Task: estimate the SevenNet-0 (machine-learned potential) result for InMg3Ba2 (space group R-3m).
Answer: unit cell volume (hexagonal axes) 595.0 Å³ and number of atoms in the cell 18

Q: What does DFT-LDA give for ordered Ta0.5Nb0.5N (space group C2)?
A: The unit cell volume (24 atoms) is 251.9 Å³.